Calculated properties

| crystal | space group | functional | energy of mixing from ZnS and CdS in the F-43m structure [meV/atom] |
|---|---|---|---|
| tetragonal ordered Zn$_{0.5}$Cd$_{0.5}$S | P$\bar{4}$m2 | RPA@r²SCAN | 16.32 |